Simulation summary

We ran r2SCAN on CaAgSb [Pnma] and found that its calculated Eg^dir is 0.56 eV. When Li4AsI [I41/amd] (no spin) is calculated with r2SCAN, the calculated Eg^dir is 2.26 eV. When ScSnS2Cl [Pnma, No. 62] (NSP calculation) is calculated with PBE, the calculated Eg^dir is 1.98 eV. When TiSnO3 [R-3, No. 148] is calculated with HSE06, the calculated Eg^dir is 2.99 eV, the D_calc is 4.17 g/cc and the decomposition energy (negative if stable) is 7 meV per atom.